compound & symmetry & theory & volume scaling exponent of the magnetic moment & K [GPa] \\
\hline
PaHSeBr & R3m & r2SCAN+rVV10 & 0.03 & 28.5 \\
Ti3Zn2In & P4/mmm & DFT-r2SCAN & 0.94 & 109 \\
Ti6RhPt5 & C2/m & DFT-r2SCAN & 0.84 & 208 \\
Ta4VMn5 & P4/mmm & DFT-r2SCAN & 3.62 & 173 \\